According to r2SCAN+rVV10 shifted to the HSE06 gap, Fr2NaScCl6 (Fm-3m) has an optical absorption edge at 10 μm⁻¹ (direct transitions only) of 5.79 eV, a direct optical absorption coefficient α at λ = 589 nm of 0.00 per μm and an ideal solar cell efficiency η (thickness L = 0.5 μm, direct absorption) of 0.0 %. At the r2SCAN+U+rVV10 shifted to the HSE06 gap level, Cs2RbVCl6 (Fm-3m) shows an optical absorption edge at 10 μm⁻¹ (direct transitions only) of 4.55 eV, a direct optical absorption coefficient α at λ = 589 nm of 0.00 per μm and an ideal solar cell efficiency η (thickness L = 0.5 μm, direct absorption) of 0.7 %. According to r2SCAN shifted to the HSE06 gap, Ac2Pu2O7 (Fd-3m) has an optical absorption edge at 10 μm⁻¹ (direct transitions only) of 3.60 eV, a direct optical absorption coefficient α at λ = 589 nm of 0.00 per μm and an ideal solar cell efficiency η (thickness L = 0.5 μm, direct absorption) of 2.4 %. At the r2SCAN+rVV10 shifted to the HSE06 gap level, Cs2AgPmCl6 (Fm-3m) shows an optical absorption edge at 10 μm⁻¹ (direct transitions only) of 5.98 eV, a direct optical absorption coefficient α at λ = 589 nm of 0.00 per μm and an ideal solar cell efficiency η (thickness L = 0.5 μm, direct absorption) of 0.0 %. According to r2SCAN+U shifted to the HSE06 gap, InUF6 (Fm-3m) has an optical absorption edge at 10 μm⁻¹ (direct transitions only) of 3.27 eV, a direct optical absorption coefficient α at λ = 589 nm of 0.00 per μm and an ideal solar cell efficiency η (thickness L = 0.5 μm, direct absorption) of 2.0 %. At the r2SCAN shifted to the HSE06 gap level, NaTl2AsF6 (Fm-3m) shows an optical absorption edge at 10 μm⁻¹ (direct transitions only) of 5.24 eV, a direct optical absorption coefficient α at λ = 589 nm of 0.00 per μm and an ideal solar cell efficiency η (thickness L = 0.5 μm, direct absorption) of 0.0 %. According to r2SCAN shifted to the HSE06 gap, Na6MgH8 (Fm-3m) has an optical absorption edge at 10 μm⁻¹ (direct transitions only) of 5.50 eV, a direct optical absorption coefficient α at λ = 589 nm of 0.00 per μm and an ideal solar cell efficiency η (thickness L = 0.5 μm, direct absorption) of 0.0 %. At the r2SCAN shifted to the HSE06 gap level, Ba2AlSbO6 (Fm-3m) shows an optical absorption edge at 10 μm⁻¹ (direct transitions only) of 5.57 eV, a direct optical absorption coefficient α at λ = 589 nm of 0.00 per μm and an ideal solar cell efficiency η (thickness L = 0.5 μm, direct absorption) of 0.7 %.